YSc2B6 (space group P6/mmm) was studied in DFT (r2SCAN), where its interband contribution to ε2 at 3 eV equals 10 and its interband contribution to ε2 at 5 eV equals 7.6.
Hf3Ir6Si5 (space group Pmmn) was studied in DFT (r2SCAN), where its electronic density of states N(EF) with SO coupling equals 0.25 per eV per atom and its cohesive energy with SOC equals 6.66 eV per atom.
N-type carriers in Li2CeN2 (space group P-3m1) was studied in r²SCAN with spin–orbit coupling (remark: The undoped crystal's own electrons and holes change the coefficient by 10 μV/K or more up to 10¹⁹ per cm³ at 900 K, and the second set's often at heavier doping and lower temperature too. Those values hang on the gap, and on giving electrons and holes the same relaxation time. r2SCAN usually makes a gap too narrow. HSE06 gives these bands a gap of 2.68 eV; The electrons are so heavy that they may hop rather than move in bands, which the calculation assumes), where its thermopower S with 1e+18 carriers/cm³ at 300 K equals -823 μV/K, its thermopower S with 1e+19 carriers/cm³ at 300 K equals -624 μV/K, its thermopower S with 1e+20 carriers/cm³ at 300 K equals -426 μV/K and its thermopower S with 1e+21 carriers/cm³ at 300 K equals -228 μV/K.
Cd3Ga3Si2SbO14 (space group P321) was studied in TASK, where its conduction-band effective mass equals 0.35 m0.
Within r²SCAN+rVV10, an In4Te3Se(010) slab (space group P2/c) (outermost layer In2TeSe, subsurface In2Te2) is found to have a half the trace of the surface stress tensor (tensile positive) of 0.7 N/m.
TlMnRhSe3 (space group Cmcm) was studied in DFT (r2SCAN), where its average volume per atom equals 22.9 Å³/atom.
Pm-3m RuAl(100) on Pnma Sb2Se3(100) was studied in r²SCAN+rVV10 (remark: this method failed a lab check: work of separation), where its ideal work of separation equals 3.46 J m⁻².
Within Boltzmann equation in PET-MAD, on a structure that the potential relaxed and DFT didn't, TiGeO4 (space group I-4m2) (temperature: 300, grain: 20) is found to have a directionally averaged lattice contribution to the thermal conductivity at 300 K (MLFF + BTE) of 18.63 W/(m·K), a lattice thermal conductivity along the most conductive direction at 300 K from the Boltzmann transport equation with a machine-learned potential of 19.66 W/(m·K), a lowest directional lattice thermal conductivity at 300 K from the Boltzmann transport equation with a machine-learning interatomic potential of 16.58 W/(m·K), a κL anisotropy (max/min) at 300 K from the phonon BTE with an ML potential of 1.19, a mean lattice contribution to the thermal conductivity at 300 K with all elements monoisotopic (Boltzmann equation, machine-learnt potential) of 18.91 W/(m·K) and a MLIP-BTE average phonon linewidth normalized by frequency at 300 K of 1.64 %.
P-3m1 ZrS2(0001) on Pm-3m Rb3AuO(110) was studied in r²SCAN+rVV10, where its ideal work of separation equals 0.568 J m⁻² and its shortest nearest-neighbour distance across the interface equals 3.14 Å.
Within r²SCAN with spin–orbit coupling, holes in TeSe2 (space group P-3m1) (remark: The undoped crystal's own electrons and holes change the coefficient by 10 μV/K or more up to 10¹⁹ per cm³ at 300 K, up to 10²⁰ at 600 K and up to 10²⁰ at 900 K, and the second set's often at heavier doping and lower temperature too. Those values hang on the gap, and on giving electrons and holes the same relaxation time. r2SCAN usually makes a gap too narrow. HSE06 gives these bands a gap of 0.15 eV) is found to have a thermopower S with 1e+18 carriers/cm³ at 900 K of 28 μV/K, a thermopower S with 1e+19 carriers/cm³ at 900 K of 67 μV/K, a thermopower S with 1e+20 carriers/cm³ at 900 K of 259 μV/K and a thermopower S with 1e+21 carriers/cm³ at 900 K of 176 μV/K.
TmBiO3 (space group R-3) was studied in hybrid DFT (HSE06), where its average volume per atom equals 15.0 Å³/atom.
Within HSE06 with spin–orbit coupling, n-type carriers in SrTe2F10 (space group C2/c) is found to have a maximum power factor divided by relaxation time at 300 K of 7.6 ×10¹⁰ W/(m K² s), a maximum power factor divided by relaxation time at 600 K of 11 ×10¹⁰ W/(m K² s) and a maximum power factor divided by relaxation time at 900 K of 13 ×10¹⁰ W/(m K² s).